First-principles data

crystal & symmetry & case & method & lattice constant a [Å] & average distance from the impurity site to the 8 nearest atoms [Å] & per-atom volume change ΔV/V$_{0}$ [%] \\
\hline
B2 PdAl & Pm-3m & Co substituting for Al, 1 in 16 & r2SCAN meta-GGA & 3.049 & 2.674 & -0.222 \\